Ca2MgRh4Ge3 in #115; r²SCAN; volume: 18.0 Å³ per atom
PuPb3 in #221; r²SCAN; field gradient Vzz (Pb): 39.4 ×10²¹ V/m²; field gradient's asymmetry (Pb): 0.00
Hg2ZnO3 in Cmc21; r²SCAN; electrons per atom (filled shells, Hg 5d): 9.9; band centre from the Fermi level (filled shells, Hg 5d): -5.40 eV; electrons per atom (filled shells, Zn 3d): 9.9; band centre from the Fermi level (filled shells, Zn 3d): -4.67 eV; electrons per atom (filled shells, O 2p): 5.2; band centre from the Fermi level (filled shells, O 2p): -2.88 eV
MgHfPtZn in #131; GGA-PBEsol; bulk modulus: 133 GPa
cubic TiN (100)/hexagonal MnTe (10-10) stack; r2SCAN+rVV10 (remark: this method failed a lab check: work of separation); work of separation: 0.51 J/m²
SrMgGaGe2 in #119; r²SCAN; resistivity times mean free path along worst axis: 36.1 ×10⁻¹⁶ Ω m²
Na3CeF7 in #8; r²SCAN; energy above hull: 25 meV/atom; cohesive energy: 4.67 eV/atom; density: 3.46 g/cm³
TaNbMnRu in #99; r²SCAN; mean interband ε2 from 800 to 2500 nm: 41
In2GaPuBr6 in #146; r2SCAN+rVV10 shifted to the HSE06 gap; refractive index at 589 nm (across c): 2.12; refractive index at 589 nm (along c): 2.05
Sn3SeS5 in P3m1, +1.5% biaxial strain in the (0001) plane, other dimensions held; PET-MAD-S 1.6+D3(BJ) (machine-learned potential); lowest optical phonon at the zone centre (negative if imaginary): 22.85 cm⁻¹
NiZn4 in I4/m; r²SCAN; interband ε2 (3 eV): 16; interband ε2 (5 eV): 6.4
BiSb3O9 in #11, N substitutional on O (NO), 4f site at (0.27, 0.54, 0.47); r2SCAN with HSE06 band edges; transition level above valence band (0/-1): 1.11 eV; transition level below conduction band (0/-1): 2.57 eV
Nb2NiSe2S4 in #12, at a temperature of 600 K; r2SCAN+rVV10; lattice thermal conductivity within one 100 nm grain (a): 0.70 W/(m K); lattice thermal conductivity within one 100 nm grain (b): 9.8 W/(m K); lattice thermal conductivity within one 100 nm grain (c): 3.6 W/(m K)
BaThBr6 in #51, La substitutional on Ba (LaBa); r2SCAN+rVV10 with HSE06 band edges (remark: further charges may be stable; Its formation energy is below zero at every Fermi level, so either the crystal takes up this defect in bulk, or a competing phase that would limit it isn't listed); transition level above valence band (+1/0): 3.22 eV; transition level below conduction band (+1/0): 0.78 eV
BaPd2Al2 in I4/mmm, (102) surface; r²SCAN (remark: perhaps lowered by a distortion); surface energy: 0.86 J/m²
AlGeO3 in #162; MACE-MPA-0 (machine-learned potential); elastic constant C44: 47.47 GPa; Poisson's ratio (Hill average): 0.289; longitudinal speed of sound in a polycrystal: 7.637 km/s; transverse speed of sound in a polycrystal: 4.162 km/s; elastic Debye temperature: 600.8 K